Computed values

Within PET-OMAD-S+D3(BJ) (machine-learned potential), trigonal In4Se3S (No. 156) is found to have a volume of the conventional unit cell of 214.2 Å³, a number of atoms in the cell of 8 and a volume per atom of 26.77 Å³.

Within DFT-r2SCAN, Sc3Hf2N (P63/mmc) is found to have a volume of the conventional unit cell of 239.3 Å³ and a number of formula units Z of 2.